(110) MgAg2Zn surface (space group Fm-3m), MgAg2Zn-terminated, with MgAg2Zn beneath by DFT (r2SCAN) => surface relaxation Δz of the outer Mg atoms (relative to the slab center, outward positive) 0.13 Å, surface relaxation Δz of the outer Ag atoms (relative to the slab center, outward positive) -0.06 Å, surface relaxation Δz of the outer Zn atoms (relative to the slab center, outward positive) -0.09 Å
ScMg3Cu8 (space group P3m1) by DFT (r2SCAN) => imaginary dielectric function ε_2 (interband only) at 3 eV 7.7, imaginary dielectric function ε_2 (interband only) at 5 eV 5.0